Simulation summary

| formula | space group | theory | remark | result |
|---|---|---|---|---|
| Pd₂Sc₂O₇ | Fd3̄m | r2SCAN+SOC | - | intrinsic carrier density at 900 K 1.6e+16 per cm³ |
| Cd₂ZnO₃ | Imm2 | r2SCAN+SOC | The undoped crystal's own electrons and holes change the coefficient by 10 μV/K or more up to 10¹⁸ per cm³ at 300 K, up to 10²⁰ at 600 K and up to 10²⁰ at 900 K, and the second set's often at heavier doping and lower temperature too. Those values, of which some even have their sign reversed, hang on the gap, and on giving electrons and holes the same relaxation time. r2SCAN usually makes a gap too narrow. HSE06 gives these bands a gap of 1.25 eV | intrinsic carrier density at 300 K 1e+17 per cm³; intrinsic carrier density at 600 K 2.7e+18 per cm³; intrinsic carrier density at 900 K 1.1e+19 per cm³ |
| Sb2Te2S | R-3m | HSE06+SOC | - | intrinsic carrier density at 300 K 2.2e+16 per cm³; intrinsic carrier density at 600 K 4.7e+17 per cm³; intrinsic carrier density at 900 K 2.6e+18 per cm³ |
| HgZnS2 | Pmn21 | HSE06+SOC | - | intrinsic carrier density at 900 K 3.3e+15 per cm³ |